Computed values

## orthorhombic Ca₂SnO₄ (calcium tin oxide) [Imma, No. 74], F_O, atomic position 8i: 0.24, 0.25, 0.04
r2SCAN with HSE06 band edges results
unpaired-electron count n_unp at a net charge of +1: 0.00
unpaired-electron count n_unp at a net charge of 0: 1
unpaired-electron count n_unp at a net charge of -1: 0.00